DFT results

crystal  space group  case  method  result
tetragonal NbAs(001)/orthorhombic RuSb2(101) interface  -  -  r2SCAN+rVV10  minimum interfacial distance 2.62 angstrom
Fe3Co4  I4/mmm, No. 139  point defect Co_{Fe}^{×} (site 1 of 2), 35-atom cell  r2SCAN+rVV10  DOS near E_F (about ±0.4 eV) 0.492 states/eV per atom; electron spin polarization in an energy window around E_F -47.18 %; net spin magnetic moment per cell 79.71 Bohr magnetons; largest local spin magnetic moment μ_spin 3.067 Bohr magnetons
KGaH4  Pnma, No. 62  CB electrons  r2SCAN + spin-orbit coupling  maximum S²σ/τ at 300 K 22 ×10¹⁰ W/(m K² s); maximum S²σ/τ at 600 K 42 ×10¹⁰ W/(m K² s); maximum S²σ/τ at 900 K 54 ×10¹⁰ W/(m K² s)
GeClBr  C2/m, No. 12  -  LDA  lowest optical phonon frequency at Γ (imaginary shown as negative) 59.26 cm⁻¹